Simulation summary

| compound | symmetry | theory | result |
|---|---|---|---|
| AgGaGeSe4 | I-4 | r2SCAN+rVV10 | V/N 24.8 Å^3/atom |
| K2Ba5Mg4Mn8As12 | P-3m1 | r2SCAN+rVV10 | mass density 4.59 g/cm3; energy relative to the most stable decomposition products 127 meV per atom; E_coh per atom 3.60 eV/atom; total density of states (TDOS) at E_F 0.12 per eV per atom |
| TiAl3-type Pd3In | - | DFT-PBEsol | density of states within about 0.2 eV of the Fermi energy 0.433 states/eV per atom; Fermi velocity averaged over the Fermi surface 6.090 10⁵ m/s; unscreened plasma energy averaged over polarisation directions 5.673 eV; in-plane Drude plasma frequency 5.338 eV; ω_p ∥ c 6.291 eV; ⟨ρλ⟩ (orientational average) 11.27 10⁻¹⁶ Ω m² |
| La2Pd2O5 | P42/m | DFT-HSE06 | computed E_g (direct) 2.96 eV; computed energy gap including spin-orbit interaction 2.84 eV |